Computed values

| compound | symmetry | case | method | energy relative to the ordered R-3m structure [meV atom⁻¹] |
|---|---|---|---|---|
| Sr2BiI | P4/mmm, no. 123 | ordering with P2/m symmetry, 67% of pairs unlike | PBEsol | 42.61 |